Calculated properties

At the r2SCAN level, hexagonal Sc₂TeSeH₂ (P6̄m2) shows a calculated E_g of 0.99 eV.